First-principles data

RhW₃ (Fm-3m, No. 225) by r²SCAN => conventional cell volume (16 atoms) 248.0 Å³
Cs₂Na₂PoTe (Imma, No. 74) by GGA-PBEsol => cell volume V 968.6 Å³, number of formula units Z 4
BiGaHf₂Pd₂ (P-4m2, No. 115) by vdW-DF3-opt1 => unit cell volume (6 atoms) 123.1 Å³
Ba₃Lu₄O₉ (R32, No. 155) by r²SCAN => volume of the unit cell (hexagonal axes, Z = 3) 781.1 Å³
AlCa₄In₃ (P4/mmm, No. 123) by r²SCAN => volume of the unit cell (8 atoms) 221.1 Å³
B₄Mn₂Ta (Immm, No. 71) by r²SCAN => unit cell volume 123.3 Å³, number of formula units Z 2
orthorhombic tridymite (O₂Si) (C222₁, No. 20) by GGA-PBE => volume of the unit cell 376.8 Å³, number of atoms in the cell 24
Cl₁₂Cs₄Pb₃Sn (Im-3m, No. 229) by GGA-PBEsol => unit cell volume (Z = 2) 1398 Å³
Br₂NiO₆ (Pa-3, No. 205) by r2SCAN+U => volume of the conventional unit cell 533.2 Å³, number of atoms in the cell 36, volume per atom 14.81 Å³
Br₂FLa (P6₃/mmc, No. 194) by r2SCAN+rVV10 => conventional cell volume (Z = 2) 213.7 Å³
Ga₄HgSb₄Te (R3m, No. 160) by r²SCAN => cell volume (hexagonal axes, Z = 3) 901.2 Å³
wurtzite SZn by GGA-PBEsol => unit cell volume (4 atoms) 77.00 Å³